{"compound": "InScLu2O", "space_group": "No. 123", "method": "MACE-MPA-0 (machine-learned potential)", "volume of the conventional unit cell (Z = 1) [Å³]": 100.2}
{"compound": "W4Se5Te3", "space_group": "No. 8", "method": "PBE+D3(BJ)", "volume of the conventional unit cell [Å³]": 518.3, "number of formula units Z": 2}
{"compound": "Sn4Ni2Ag", "space_group": "No. 166", "method": "PET-OMat-S (machine-learned potential)", "volume of the conventional unit cell (hexagonal axes, 21 atoms) [Å³]": 430.8, "volume per atom [Å³]": 20.51}
{"compound": "ZnNa2O2", "space_group": "No. 14", "method": "MACE-MPA-0 (machine-learned potential)", "volume of the conventional unit cell (20 atoms) [Å³]": 274.9}
{"compound": "RuMoVTa", "space_group": "No. 99", "method": "r²SCAN+SOC", "volume of the conventional unit cell (4 atoms) [Å³]": 60.20}
{"compound": "Au8Cr", "space_group": "No. 139", "method": "r²SCAN", "volume of the conventional unit cell (18 atoms) [Å³]": 312.1}
{"compound": "Co8LiZn3Ge4", "space_group": "I4/mmm", "method": "GGA-PBEsol", "volume of the conventional unit cell (32 atoms) [Å³]": 362.3}
{"compound": "LaBaN4", "space_group": "No. 5", "method": "r²SCAN", "volume of the conventional unit cell [Å³]": 195.9, "number of atoms in the cell": 12}
{"compound": "magnesium silicon nitride", "space_group": "No. 160", "method": "BLYP", "volume of the conventional unit cell (hexagonal axes) [Å³]": 138.1, "number of formula units Z": 3, "volume per atom [Å³]": 11.51}
{"compound": "Ti2Cu", "space_group": "Fmmm", "method": "r²SCAN", "volume of the conventional unit cell [Å³]": 183.0, "number of atoms in the cell": 12, "volume per atom [Å³]": 15.25}
{"compound": "YLaMg4", "space_group": "No. 216", "method": "DFT-LDA", "volume of the conventional unit cell (24 atoms) [Å³]": 606.8, "volume per atom [Å³]": 25.28}
{"compound": "Zn3HgCd2S6", "space_group": "No. 156", "method": "Stillinger-Weber (force field)", "volume of the conventional unit cell [Å³]": 266.4, "number of formula units Z": 1, "volume per atom [Å³]": 22.20}